Calculated properties

According to r2SCAN shifted to the HSE06 gap, LiPbScO$_4$ (Imma) has a refractive index along the a axis at 589 nm of 2.10, a refractive index n along [010] at λ = 589 nm of 2.11 and a n$_c$(589 nm) of 2.13.

At the r2SCAN+rVV10 shifted to the HSE06 gap level, YBiCl6 (C2) shows a refractive index n for 589 nm light polarised normal to (001) of 1.91, a refractive index along the a axis at 589 nm of 1.98 and a refractive index n along [010] at λ = 589 nm of 1.98.